{"formula": "ScCu₅Au₆", "sg": "Cmmm", "xc": "DFT (r2SCAN)", "absorption cross section per particle volume (C_abs/V) for a small sphere immersed in water, 400 to 700 nm [μm²/μm³]": 18, "absorption cross section per particle volume (C_abs/V) for a small sphere immersed in water, 700 to 1350 nm [μm²/μm³]": 4.2}
{"formula": "Fe₁₅Ir", "sg": "Pm-3m", "xc": "DFT (r2SCAN)", "absorption cross section per particle volume (C_abs/V) for a small sphere immersed in water, 400 to 700 nm [μm²/μm³]": 15, "absorption cross section per particle volume (C_abs/V) for a small sphere immersed in water, 700 to 1350 nm [μm²/μm³]": 5.7}
{"formula": "Ca2Au4AlSi3", "sg": "P-4m2", "xc": "DFT (r2SCAN)", "absorption cross section per particle volume (C_abs/V) for a small sphere immersed in water, 400 to 700 nm [μm²/μm³]": 21, "absorption cross section per particle volume (C_abs/V) for a small sphere immersed in water, 700 to 1350 nm [μm²/μm³]": 7.4}
{"formula": "YMoC2", "sg": "Pnma", "xc": "DFT (r2SCAN)", "absorption cross section per particle volume (C_abs/V) for a small sphere immersed in water, 400 to 700 nm [μm²/μm³]": 14, "absorption cross section per particle volume (C_abs/V) for a small sphere immersed in water, 700 to 1350 nm [μm²/μm³]": 5.7}